Calculated properties

We ran r²SCAN on Sc4IrCo2 (R-3m) and found that its average volume per atom is 17.3 Å³/atom. When Al₂SSe₂ (No. 44) is calculated with GGA-PBEsol (remark: doubtful: two programs disagree under PBEsol), the average volume per atom is 23.7 Å³/atom. When Ru₂ZrN (ruthenium zirconium nitride) (No. 65) is calculated with rMS-RPBEl, the average volume per atom is 14.0 Å³/atom. When ordered Ba₀.₅Sr₀.₅NiO₃ (No. 225) is calculated with r²SCAN, the average volume per atom is 11.5 Å³/atom. We ran r²SCAN+rVV10 on Cs2RbO (P-3m1) and found that its average volume per atom is 47.9 Å³/atom. We ran r²SCAN on Bi₂ScO₄F (No. 123) and found that its average volume per atom is 14.4 Å³/atom. When La₃AlO (lanthanum aluminum oxide) (No. 221) is calculated with r²SCAN, the average volume per atom is 25.6 Å³/atom. When intermetallic GdY₃Ag₄ (No. 123) is calculated with r²SCAN, the average volume per atom is 24.0 Å³/atom. When InGeTe (No. 166) is calculated with r²SCAN, the average volume per atom is 32.3 Å³/atom. When LiCu₃Ge₂O₆ (No. 167) is calculated with r²SCAN, the average volume per atom is 10.4 Å³/atom. We ran r²SCAN+D3(BJ) on ordered W₀.₂₅Mo₀.₇₅Se₂ (No. 187) (ε_biax = -2% in the (0001) plane) and found that its average volume per atom is 19.9 Å³/atom. We ran MACE-MPA-0 (machine-learned potential) on Li₉Mg₂CdO₃ (lithium magnesium cadmium oxide) (No. 164) and found that its average volume per atom is 13.6 Å³/atom.